Computed values

Calculations on the (210) surface of MnFeCo2 (Fm-3m) with r2SCAN meta-GGA yield a surface energy of 2.66 J/m².
With GGA-PBEsol, we obtain for SnZr4C2Se(11-20) surface (P-6m2) (5.1 Å thick film) a surface energy of 2.12 J/m².